{"compound": "rhombohedral Cu2ZnMo2O8", "space_group": "#146", "method": "r2SCAN meta-GGA", "calculated direct band gap [eV]": 1.71}
{"compound": "Na3Mn3USe8", "space_group": "R-3m", "method": "r2SCAN meta-GGA", "saturation magnetic polarisation J_s [T]": 0.46, "spin polarization of the density of states at the Fermi level [%]": 100}